DFT results

crystal  space group  method  result
ordered PbSe0.5Te0.5  No. 25  DFT-PBEsol  volume of the unit cell 125.0 Å³; number of atoms in the cell 4
Cd3SbBr3  Pm  DFT-r2SCAN  unit cell volume (7 atoms) 255.1 Å³; volume per atom 36.44 Å³
Mg2SnSiN4  No. 7  DFT-PBEsol  unit-cell volume 195.7 Å³; number of formula units Z 2
Ga3PAsSb  No. 21  DFT-HSE06  cell volume V (24 atoms) 573.9 Å³
Cs5AuO2Se  P4/mmm  DFT-PBEsol  volume of the unit cell 326.6 Å³; number of atoms in the cell 9
MgCd2Pd3Zn2  No. 71  PET-MAD-S 1.6 (machine-learned potential)  volume of the conventional unit cell (16 atoms) 257.1 Å³
Co4CuIn3  No. 156  SOGGA11  cell volume V 130.8 Å³; number of atoms in the cell 8; volume per atom 16.35 Å³
AgCoF3  No. 15  r2SCAN+U  unit-cell volume 250.6 Å³; number of atoms in the cell 20
K3NaSn3Se8  P4/nbm  DFT-PBEsol  conventional cell volume 895.8 Å³; number of formula units Z 2; volume per atom 29.86 Å³
Ca6Zn2Ga  No. 71  DFT-r2SCAN  cell volume V (36 atoms) 1094 Å³; volume per atom 30.40 Å³
NaMnBr2Cl  No. 63  r2SCAN+U+rVV10  volume of the unit cell (20 atoms) 479.4 Å³; volume per atom 23.97 Å³
V2Ga  No. 63  DFT (LDA)  unit cell volume (Z = 4) 154.9 Å³; volume per atom 12.91 Å³
Cu2SiS3  No. 44  HISS+SOC  unit-cell volume (Z = 2) 211.8 Å³; volume per atom 17.65 Å³
TaNbS5  No. 74  PET-OMat-S (machine-learned potential)  cell volume (Z = 4) 701.5 Å³
Ca3Mg2Ag3  No. 193  DFT-r2SCAN  unit cell volume 400.5 Å³; number of formula units Z 2
Ga2S2Se  Imm2  DFT-PBEsol  cell volume (Z = 2) 221.5 Å³